Simulation summary

PET-OMat-S (machine-learned potential) predicts that cubic GeTe (Fm-3m) has a conventional cell volume (Z = 4) of 216.1 Å³. r2SCAN+rVV10 predicts that Cs2GeS2Te (C2/m, monoclinic) has a conventional cell volume (Z = 4) of 881.8 Å³ and a volume per atom of 36.74 Å³. r²SCAN gives ordered NaAl0.25Ga0.75PH (Cm, monoclinic) a conventional cell volume (32 atoms) of 546.4 Å³. PBE+D3(BJ) predicts that GeSSe (P3m1, trigonal) has a conventional cell volume of 62.39 Å³, a number of atoms in the cell of 3 and a volume per atom of 20.80 Å³. PBEsol predicts that CuPt-ordered Ga0.5Al0.5As has a conventional cell volume (hexagonal axes) of 273.2 Å³ and a number of atoms in the cell of 12. vdW-DF-cx predicts that EuGeS4Zn (Fddd, orthorhombic) has a conventional cell volume of 4874 Å³ and a number of atoms in the cell of 224. PET-OMat-S+D3(BJ) (machine-learned potential) predicts that Br2Cl4Rb2Se (I4/mmm, tetragonal) has a conventional cell volume of 535.3 Å³ and a number of formula units Z of 2. r2SCAN+SOC gives Ba2Cd2In (Immm) a conventional cell volume (10 atoms) of 347.2 Å³. PBEsol predicts that Au7Rb3 (Cmmm, orthorhombic) has a conventional cell volume (20 atoms) of 536.8 Å³. PBEsol predicts that Fe3Ir4Si (I4/mmm, tetragonal) (remark: not the ground state) has a conventional cell volume (16 atoms) of 204.7 Å³ and a volume per atom of 12.79 Å³. PBE predicts that Ba2O9PbSn3 (P4/mmm, tetragonal) (remark: doubtful) has a conventional cell volume of 215.1 Å³, a number of formula units Z of 1 and a volume per atom of 14.34 Å³. LDA gives FPSbTl (R3m, rhombohedral) (remark: doubtful: it relaxed to a cell whose proportions differ from the given one's by over 8%) a conventional cell volume (hexagonal axes, 12 atoms) of 257.9 Å³ and a volume per atom of 21.49 Å³. rev-vdW-DF2 predicts that NaSr2Ca2B3N6 (Fmmm) has a conventional cell volume of 807.3 Å³ and a number of formula units Z of 4. PET-OMat-S (machine-learned potential) gives CuDyPb (P4/nmm, tetragonal) a conventional cell volume (6 atoms) of 156.3 Å³ and a volume per atom of 26.04 Å³. r2SCAN+rVV10 gives LaLiSe2 (R-3m, rhombohedral) a conventional cell volume (hexagonal axes) of 308.0 Å³, a number of formula units Z of 3 and a volume per atom of 25.67 Å³. HSE06 gives AlMoNbW (P4mm, tetragonal) a conventional cell volume (Z = 1) of 64.15 Å³ and a volume per atom of 16.04 Å³. r2SCAN+rVV10 gives Cu5Rb3Se5 (Imm2, orthorhombic) a conventional cell volume of 663.5 Å³ and a number of atoms in the cell of 26. PBEsol gives Fe7PdPt8 (Cmmm, orthorhombic) a conventional cell volume of 435.0 Å³, a number of atoms in the cell of 32 and a volume per atom of 13.59 Å³. r²SCAN gives Co2WGa (Fm-3m) a conventional cell volume of 201.6 Å³ and a number of atoms in the cell of 16. PBE+D3(BJ) gives H2P2ZrO6 (P-3m1) a conventional cell volume of 139.5 Å³ and a number of atoms in the cell of 11. r²SCAN predicts that tetragonal S2Si has a conventional cell volume of 268.3 Å³, a number of formula units Z of 4 and a volume per atom of 22.36 Å³. HSE12s predicts that Ag2NbTa2W (Cmmm, orthorhombic) has a conventional cell volume (12 atoms) of 211.3 Å³. PBEsol gives La2O3 (R-3, rhombohedral) a conventional cell volume (hexagonal axes, 30 atoms) of 554.8 Å³ and a volume per atom of 18.49 Å³. r²SCAN predicts that H3Y2 (F-43m, cubic) has a conventional cell volume of 1126 Å³, a number of atoms in the cell of 80 and a volume per atom of 14.07 Å³.